{"compound": "bismuth indium niobium oxide (BiInNbO6)", "space_group": "P42nm, tetragonal", "method": "r2SCAN meta-GGA", "remark": "has imaginary modes", "most imaginary phonon frequency [cm-1]": -445}
{"compound": "MnCu4Au", "space_group": "Pmmm", "method": "r2SCAN meta-GGA", "volume [Å³/atom]": 13.1}
{"compound": "BaAs2F8", "space_group": "C2/m, monoclinic", "method": "r2SCAN+rVV10 and r2SCAN", "electron Frohlich coupling": 7.83, "hole Frohlich coupling": 10.9, "mean longitudinal polar phonon [meV]": 36}
{"compound": "In4P6N12S", "space_group": "Cm, monoclinic", "method": "r2SCAN meta-GGA", "strongest Raman line [cm-1]": 95, "strongest Raman line percent of area": 23, "strongest Raman line efficiency [×10⁻⁹ per cm per sr]": 1600, "total Raman efficiency [×10⁻⁹ per cm per sr]": 7100, "mean electronic permittivity": 5.52}
{"compound": "rucklidgeite (PbBi2Te4)", "system": "free carriers (electrons)", "method": "r2SCAN with spin–orbit coupling", "remark": "The undoped crystal's own electrons and holes change the coefficient by 10 μV/K or more up to 10¹⁸ per cm³ at 300 K, up to 10¹⁹ at 600 K and up to 10²⁰ at 900 K, and the second set's often at heavier doping and lower temperature too. Those values, of which some even have their sign reversed, hang on the gap, and on giving electrons and holes the same relaxation time. r2SCAN usually makes a gap too narrow. HSE06 gives these bands a gap of 0.11 eV", "Seebeck coefficient at 900 K (doping 1e+18 per cm³) [μV/K]": 41, "Seebeck coefficient at 900 K (doping 1e+20 per cm³) [μV/K]": -112}
{"compound": "lithium aluminum telluride (LiAlTe2)", "space_group": "I-42d, tetragonal", "method": "r2SCAN+rVV10", "mean on site force constant (Li) [N/m]": 39, "mean on site force constant (Al) [N/m]": 140, "mean on site force constant (Te) [N/m]": 105}
{"compound": "Pt-Ag-Zn compound Pt15AgZn4", "space_group": "P4/mmm, tetragonal", "method": "r2SCAN meta-GGA", "reflectance (450 nm) [%]": 61, "reflectance (550 nm) [%]": 67, "reflectance (633 nm) [%]": 67, "reflectance (650 nm) [%]": 68}
{"compound": "LiPtTeO6", "space_group": "P-31c, trigonal", "method": "r2SCAN meta-GGA", "nearest neighbours (Te–O) [Å]": 1.95, "nearest neighbours (Pt–O) [Å]": 1.98, "nearest neighbours (Li–O) [Å]": 2.20}
{"compound": "KRu11O44(IO3)", "space_group": "P1", "method": "optB86b-vdW", "formation energy [eV/atom]": -0.77}
{"compound": "KBaB5O9", "space_group": "P21/c", "system": "at 600 K", "method": "r2SCAN meta-GGA", "median free path (heat carriers) [nm]": 3.0, "median speed (heat carriers) [km/s]": 2.0, "median lifetime (heat carriers) [ps]": 1.7}
{"compound": "C2N2SeS2", "space_group": "Pnma, orthorhombic", "method": "HSE06 hybrid DFT", "computed band gap [eV]": 3.15}
{"compound": "CsDyZnTe3", "space_group": "Cmcm", "method": "r2SCAN and r2SCAN+rVV10", "highest polar longitudinal frequency [cm-1]": 197}
{"compound": "Ni-Pt-Zn compound NiPt2Zn", "space_group": "I4/mmm, tetragonal", "method": "r2SCAN meta-GGA", "density [g/cm³]": 15.6}
{"compound": "tungsten manganese aluminum silicide (WMn3Al4Si4)", "space_group": "C2, monoclinic", "method": "r2SCAN meta-GGA", "density [g/cm³]": 6.04, "energy above competing phases [meV/atom]": 80, "cohesive energy [eV/atom]": 4.45, "states at Fermi level [per eV per atom]": 0.32}
{"compound": "Sc2HfN2", "space_group": "R-3m", "system": "(0001) surface, ending in Sc over N", "method": "r2SCAN meta-GGA", "outer atoms move out from slab middle (Sc) [Å]": -0.02}
{"compound": "ZrRhIn5", "space_group": "P4/mmm", "method": "r2SCAN meta-GGA", "absorption of a small sphere in water (400 to 700 nm) [μm²/μm³]": 13, "absorption of a small sphere in water (700 to 1350 nm) [μm²/μm³]": 5.7}
{"compound": "magnesium iron protactinium oxide (MgFe2PaO6)", "space_group": "R3, rhombohedral", "method": "HSE06 hybrid DFT", "sizes of the largest moments within atomic spheres (Fe) [μB]": 3.95, "sizes of the largest moments within atomic spheres (O) [μB]": 0.10}
{"compound": "8H-ZnS(10-10) surface", "space_group": "P63mc, hexagonal", "system": "outermost layer half a layer of Zn2S2, subsurface Zn3S3", "method": "r2SCAN meta-GGA", "outer atoms move out from slab middle (Zn) [Å]": -0.95, "outer atoms move out from slab middle (S) [Å]": 0.31}
{"compound": "potassium strontium fluoride (KSrF3)", "space_group": "Pnma, orthorhombic", "method": "r2SCAN meta-GGA", "r2SCAN gap without the coupling [eV]": 7.14}
{"compound": "BaLa3Cr3TiO12", "space_group": "Pmmm, orthorhombic", "method": "r2SCAN+U shifted to the HSE06 gap", "onset of direct absorption at 1 per μm [eV]": 3.40, "computed onset above band gap [eV]": 0.04, "onset of direct absorption at 10 per μm [eV]": 3.95, "direct absorption at 589 nm [per μm]": 0.00, "efficiency of an ideal solar cell 0.5 μm thick by direct absorption [%]": 1.6}
{"compound": "SiH3Cl", "space_group": "Cmc21", "system": "at 4 GPa", "method": "LDA (VWN)", "computed band gap [eV]": 4.68}
{"compound": "ytterbium tantalum oxide (YbTa2O6)", "space_group": "Pnma, orthorhombic", "method": "r2SCAN meta-GGA", "bulk modulus [GPa]": 157}
{"compound": "NiSc7Cl12", "space_group": "R-3", "method": "r2SCAN shifted to the HSE06 gap", "computed onset above band gap [eV]": 0.13, "onset of direct absorption at 10 per μm [eV]": 1.10, "direct absorption at 589 nm [per μm]": 24, "efficiency of an ideal solar cell 0.5 μm thick by direct absorption [%]": 27.0}
{"compound": "strontium zinc zirconium nitride (SrZnZr2N4)", "space_group": "Cmcm, orthorhombic", "method": "HSE06 hybrid DFT", "computed least direct gap [eV]": 1.60, "computed band gap with spin-orbit coupling [eV]": 1.43}